Simulation summary

At the DFT-r2SCAN level, RuScSr2O6 in Fm-3m shows a unit cell volume (Z = 4) of 508.4 Å³.
According to PET-OMat-S (machine-learned potential), InCuAg in P3m1 has a unit cell volume (Z = 1) of 52.53 Å³.
At the MACE-MPA-0 (machine-learned potential) level, AlLa3O6 in Cm shows a unit cell volume of 297.3 Å³, a number of formula units Z of 2 and a volume per atom of 14.87 Å³.
At the PET-OMAD-S (machine-learned potential) level, AlCu3 in P6_3/mmc shows a unit cell volume of 95.67 Å³, a number of atoms in the cell of 8 and a volume per atom of 11.96 Å³.
At the PBE+D3(BJ) level, Ge2WCrTe6 in R3 shows a unit cell volume (hexagonal axes, Z = 3) of 787.0 Å³.
At the DFT-r2SCAN level, OsW3 in Pm-3n shows a unit cell volume (8 atoms) of 124.3 Å³.
At the DFT-r2SCAN level, BiSr2Cl in R-3m shows a unit cell volume (hexagonal axes, 12 atoms) of 428.0 Å³.
At the MACE-MPA-0 (machine-learned potential) level, PtCu3 in Pm-3m shows a unit cell volume of 51.92 Å³, a number of atoms in the cell of 4 and a volume per atom of 12.98 Å³.